First-principles data

compound  symmetry  functional  result
Sn₃SbF₉  Pbcm  r2SCAN  average phonon frequency of the Sn atoms 117 1/cm; average phonon frequency of the Sb atoms 155 1/cm; average phonon frequency of the F atoms 238 1/cm
ordered AgSe₀.₅S₁.₅  Cc  r2SCAN  average phonon frequency of the Ag atoms 64 1/cm; average phonon frequency of the Se atoms 169 1/cm; average phonon frequency of the S atoms 222 1/cm
KNdS2  R-3m  r²SCAN+rVV10  average phonon frequency of the K atoms 127 1/cm; average phonon frequency of the Nd atoms 111 1/cm; average phonon frequency of the S atoms 212 1/cm
BeO  F-43m  r2SCAN  average phonon frequency of the Be atoms 696 1/cm; average phonon frequency of the O atoms 572 1/cm
VCoB3  Cmcm  r2SCAN  average phonon frequency of the V atoms 301 1/cm; average phonon frequency of the Co atoms 255 1/cm; average phonon frequency of the B atoms 649 1/cm
Cu₃Ni  Pm-3m  r2SCAN  average phonon frequency of the Ni atoms 192 1/cm; average phonon frequency of the Cu atoms 182 1/cm
AuGeSiP3  Cm  r2SCAN  average phonon frequency of the Au atoms 70 1/cm; average phonon frequency of the Ge atoms 185 1/cm; average phonon frequency of the Si atoms 329 1/cm; average phonon frequency of the P atoms 306 1/cm
Ba5PN5  C2/m  r2SCAN  average phonon frequency of the Ba atoms 97 1/cm; average phonon frequency of the P atoms 496 1/cm; average phonon frequency of the N atoms 412 1/cm
Bi6MnTe10  R-3m  r²SCAN+rVV10  first moment of the normalized phonon density of states 85 1/cm; Debye temperature from the mean phonon frequency 162 K; width of the largest phonon bandgap 0 1/cm; energy of zero-point lattice vibrations 15.7 meV/atom; cV(298 K) 0.161 kJ/(kg K)
Sn₃Zr₅Se  P6₃/mcm  r2SCAN  average phonon frequency of the Zr atoms 156 1/cm; average phonon frequency of the Sn atoms 135 1/cm; average phonon frequency of the Se atoms 173 1/cm
HfCrCuS₄  Imma  r2SCAN  average phonon frequency of the Cu atoms 129 1/cm; average phonon frequency of the Cr atoms 218 1/cm; average phonon frequency of the Hf atoms 105 1/cm; average phonon frequency of the S atoms 273 1/cm
SnCa₇N₆  Ibam  r2SCAN  average phonon frequency of the Ca atoms 209 1/cm; average phonon frequency of the Sn atoms 190 1/cm; average phonon frequency of the N atoms 386 1/cm